Calculated properties

formula	space group	system	method	remark	result
IrCu₂	P-3m1	-	DFT-r2SCAN	-	PDOS(EF) of iridium 5d orbitals per eV per atom of Ir 1.34; PDOS(EF) of copper 3d orbitals per eV per atom of Cu 0.17
Tb₄RhIn	F-43m	-	DFT-r2SCAN	metallic, and in good metals electrons carry most of the heat	K/G 2.01; longitudinal wave velocity 3.49 km/s; sound velocity vT (shear mode) 1.91 km/s; average speed of sound 2.13 km/s; θD 213 K; κph,min 0.46 W m⁻¹ K⁻¹
MnMoSe₄	P-6m2	-	r2SCAN+rVV10	-	K/G 1.60; longitudinal wave velocity 3.49 km/s; sound velocity vT (shear mode) 2.04 km/s; average speed of sound 2.26 km/s; θD 245 K; κph,min 0.56 W m⁻¹ K⁻¹
C14H14CdCl2N2O	P-1	-	r2SCAN+rVV10	-	m*h (12° off [1−11]) 2.0 m0; hole effective mass at 17° from the normal to the bc plane 2.5 m0
(010) Li₂TlCl₃ surface	Immm	12.8 Å film	mBEEF	-	surface electron affinity χ 2.85 eV
cubic bismuth iridate (100) deposited on orthorhombic GeAsSe(001)	-	-	r2SCAN+rVV10	this method failed a lab check: work of separation	interfacial work of separation 0.567 J m-2
Y₂Cl₂I₃Br	P1	on the lattice of Sc2Cl2I3Br	r2SCAN+D3(BJ)	-	theoretical lowest direct band-gap energy E_dir 2.991 eV
K₃CrO₄	Fmm2	-	r2SCAN+U	-	largest magnetic moment from the spin density integrated over an atomic sphere 0.77 μ_B
K₂TiSe₃	C2/c	-	r2SCAN + SOC	-	VB spin splitting 0.00 meV; linear spin-splitting coefficient for holes 0.00 eV Å; magnitude of the conduction-band spin splitting 0.00 meV; conduction-band spin-splitting coefficient α 0.00 eV Å
Hg₂CdSeS₂	Cmc2₁	-	r2SCAN+rVV10	-	m*h,b 0.81 m0; hole effective mass along a 1.0 m0; hole effective mass along the c axis 1.3 m0
Sr₂ScF₇	P2₁/c	-	DFT-r2SCAN	-	electron effective mass mn* (density of states) 29 m0; conduction-band effective DOS at 300 K 3.9e+21 cm⁻³; energy separation between the two lowest conduction bands 0.00 eV; m*_DOS,h 30 m0; effective DOS Nv (T = 300 K) 4.1e+21 cm⁻³; E(VB) − E(VB−1) 0.00 eV
Ba₂CuZnMn₂F₁₄	C2/c	-	r2SCAN+U	-	band gap pressure coefficient -26.1 meV/GPa; theoretical slope of Eg versus the natural logarithm of volume 1.61 eV; theoretical change in the smallest direct energy gap per unit volumetric strain 1.61 eV; slope of ln(magnetic moment) vs. ln(volume) 0.04; inverse volume compressibility 61.6 GPa
Cs₃Li₂PuBr₉	P-3m1	-	r2SCAN+rVV10	-	effective hole mass parallel to the ab plane 1.6 m0; hole effective mass along the c axis 32 m0
Cd₃MgS₃Se	P3m1	-	MVS	-	theoretical lowest direct band-gap energy E_dir 2.259 eV
Rb2H2Te	C2/c	-	DFT-r2SCAN	-	lowest Γ-point phonon frequency excluding acoustic modes (imaginary reported as negative) -68.71 1/cm; ⟨ε∞⟩ 3.271; long-wavelength index of refraction (isotropic average) 1.808
WFeNiIr	I-4m2	-	DFT-r2SCAN	-	magnetization M 0.67 μB/atom